First-principles data

Hf3VC2As2 (P3m1), neutral Hf monovacancy (v(Hf)) (site 3 of 3), 32-atom cell by PBEsol+DMFT => highest long-lived on-site d-electron moment in the paramagnetic (PM) phase 0.282 μB, largest unscreened (instantaneous) d-shell local moment 1.842 μB
stannite-type Cu2ZnSnSe4, Rh-for-Cu substitution (Rh(Cu)), 25% Rh by PBEsol+DMFT => highest long-lived on-site d-electron moment in the paramagnetic (PM) phase 1.354 μB, largest unscreened (instantaneous) d-shell local moment 1.647 μB
titanium tin sulfide (TiSn3S8) (P3m1), +1% uniaxial strain along [1-100] by PBEsol+DMFT => highest long-lived on-site d-electron moment in the paramagnetic (PM) phase 0.017 μB, largest unscreened (instantaneous) d-shell local moment 1.412 μB
Mn-Ru-Pt-Ni compound Mn2Ru2PtNi3 (C2/m), on the lattice of Mn2Fe2PtNi3 by PBEsol+DMFT => highest long-lived on-site d-electron moment in the paramagnetic (PM) phase 3.183 μB, largest unscreened (instantaneous) d-shell local moment 3.430 μB
TiGeP2O (Cc) by PBEsol+DMFT => highest long-lived on-site d-electron moment in the paramagnetic (PM) phase 0.000 μB, largest unscreened (instantaneous) d-shell local moment 1.401 μB
Ta-Pd compound Ta7Pd (Pm-3) by PBEsol+DMFT => highest long-lived on-site d-electron moment in the paramagnetic (PM) phase 0.031 μB, largest unscreened (instantaneous) d-shell local moment 0.915 μB, quasi-particle mass in units of the bare band mass 1.004
infinite-layer nickelate GdNiO2 by PBEsol+DMFT => highest long-lived on-site d-electron moment in the paramagnetic (PM) phase 0.733 μB, largest unscreened (instantaneous) d-shell local moment 1.077 μB
MnPdSeS3 (Cm), on the lattice of MnNiSeS3 by PBEsol+DMFT => highest long-lived on-site d-electron moment in the paramagnetic (PM) phase 3.051 μB, largest unscreened (instantaneous) d-shell local moment 3.317 μB
cobalt manganese sulfide (CoMnS3) (P21/m) by PBEsol+DMFT => highest long-lived on-site d-electron moment in the paramagnetic (PM) phase 2.399 μB, largest unscreened (instantaneous) d-shell local moment 2.838 μB
strontium copper manganese selenide (SrCuMnSe3) (P21/m) by PBEsol+DMFT => highest long-lived on-site d-electron moment in the paramagnetic (PM) phase 4.208 μB, largest unscreened (instantaneous) d-shell local moment 4.289 μB
FeCo3Al2 (P4/mmm) by PBEsol+DMFT => highest long-lived on-site d-electron moment in the paramagnetic (PM) phase 2.516 μB, largest unscreened (instantaneous) d-shell local moment 2.744 μB
Nb3Mo (C2/m) by PBEsol+DMFT => highest long-lived on-site d-electron moment in the paramagnetic (PM) phase 0.086 μB, largest unscreened (instantaneous) d-shell local moment 1.740 μB, quasi-particle mass in units of the bare band mass 1.103
nickel gallium arsenide (Ni7GaAs2) (I4/mmm) by PBEsol+DMFT => highest long-lived on-site d-electron moment in the paramagnetic (PM) phase 0.069 μB, largest unscreened (instantaneous) d-shell local moment 0.996 μB, quasi-particle mass in units of the bare band mass 1.385
Ta-Rh-Cu-Ga compound TaRhCuGa (F-43m), neutral Ga antisite on the Rh site (Ga(Rh)), 32-atom cell by PBEsol+DMFT => highest long-lived on-site d-electron moment in the paramagnetic (PM) phase 0.066 μB, largest unscreened (instantaneous) d-shell local moment 1.214 μB
Zr-Co compound ZrCo5 (F-43m) by PBEsol+DMFT => highest long-lived on-site d-electron moment in the paramagnetic (PM) phase 1.424 μB, largest unscreened (instantaneous) d-shell local moment 1.786 μB
strontium yttrium iron oxide (Sr2YFe3O9) (P-3m1) by PBEsol+DMFT => highest long-lived on-site d-electron moment in the paramagnetic (PM) phase 4.014 μB, largest unscreened (instantaneous) d-shell local moment 4.135 μB
Ag3Mn3VS8 (R-3m), -0.75% biaxial strain in the (0001) plane by PBEsol+DMFT => highest long-lived on-site d-electron moment in the paramagnetic (PM) phase 3.450 μB, largest unscreened (instantaneous) d-shell local moment 3.653 μB
chromium titanium hydride (CrTiH5) (Immm) by PBEsol+DMFT => highest long-lived on-site d-electron moment in the paramagnetic (PM) phase 3.727 μB, largest unscreened (instantaneous) d-shell local moment 3.888 μB
Pt4CoNi (P4/nmm), +1.5% shear strain between [110] and [001] by PBEsol+DMFT => highest long-lived on-site d-electron moment in the paramagnetic (PM) phase 1.335 μB, largest unscreened (instantaneous) d-shell local moment 1.807 μB, quasi-particle mass in units of the bare band mass 2.102
sodium strontium rhodium fluoride (NaSrRhF6) (P312) by PBEsol+DMFT => highest long-lived on-site d-electron moment in the paramagnetic (PM) phase 0.000 μB, largest unscreened (instantaneous) d-shell local moment 0.780 μB
Ta3Nb (Cmcm) by PBEsol+DMFT => highest long-lived on-site d-electron moment in the paramagnetic (PM) phase 0.132 μB, largest unscreened (instantaneous) d-shell local moment 1.732 μB, quasi-particle mass in units of the bare band mass 1.027
inverse Heusler Mn2CoGe (F-43m) by PBEsol+DMFT => highest long-lived on-site d-electron moment in the paramagnetic (PM) phase 2.795 μB, largest unscreened (instantaneous) d-shell local moment 3.114 μB